Simulation summary

| compound | space group | method | remark | result |
|---|---|---|---|---|
| Rb3PtMnO4 | Cmcm | PBE+U | - | net moment 0.00 μB per formula unit |
| FeZrTe | F-43m | r²SCAN | - | magnetic moment 0.00 μB per formula unit |
| nickel pyrovanadate (Ni2V2O7) | C2/c | PBEsol | not the ground state | total spin moment 4.00 μB per formula unit |
| AgIn2AsS2 | I-4m2 | r2SCAN+rVV10 | - | total magnetic moment 0.00 μB per formula unit |